DFT results

compound	symmetry	method	spin-spiral energy gain over the lowest collinear state [meV per magnetic atom]	spin rotation per unit length along the spiral propagation direction [° per nm]	spin-spiral period length 2π/q [Å]	angular deviation δθ from collinearity for the nearest twisted spin pair in the magnetic spiral [deg]
Lu2CuFeO5	P-6m2	r²SCAN+U	10.4	716	5	60